First-principles data

r2SCAN+rVV10 with HSE06 band edges gives a film of CaSnF6(01-12) [R-3] on ZnSe(110) [F-43m] a valence offset (film less substrate) of -5.49 eV and a conduction offset (film less substrate) of 0.138 eV. r2SCAN+rVV10 with HSE06 band edges gives a film of LiF(100) [Fm-3m] on SrZn2P2(10-11) [P-3m1] a valence offset (film less substrate) of -6.12 eV and a conduction offset (film less substrate) of 4.28 eV. r2SCAN+rVV10 with HSE06 band edges predicts that Pnma MoO3(100) on P-421m BaS3(100) has a valence offset (film less substrate) of -2.81 eV and a conduction offset (film less substrate) of -2.06 eV. r2SCAN+rVV10 with HSE06 band edges predicts that a film of ScAlN2(010) [Pmc21] [wurtzite (10-10)] on Ag2SeO4(011) [Fddd] has a valence offset (film less substrate) of 1.03 eV and a conduction offset (film less substrate) of 3.20 eV. r2SCAN+rVV10 with HSE06 band edges gives a film of AgCuS(010) [Cmcm] on Sr3P4(100) [Fdd2] a valence offset (film less substrate) of 0.28 eV and a conduction offset (film less substrate) of -0.09 eV. r2SCAN+rVV10 with HSE06 band edges gives a film of AlInN2(100) [Pmc21] [wurtzite (11-20)] on Li2Te(111) [Fm-3m] a valence offset (film less substrate) of 0.00 eV and a conduction offset (film less substrate) of -0.41 eV. r2SCAN+rVV10 with HSE06 band edges gives a film of RbN3(100) [I4/mcm] on LaCuO2(01-12) [R-3m] a valence offset (film less substrate) of -1.08 eV and a conduction offset (film less substrate) of 0.660 eV. r2SCAN+rVV10 with HSE06 band edges predicts that a film of Ca2ZnN2(001) [I4/mmm] on MoTe2(0001) [P63/mmc] has a valence offset (film less substrate) of 0.50 eV and a conduction offset (film less substrate) of 0.89 eV.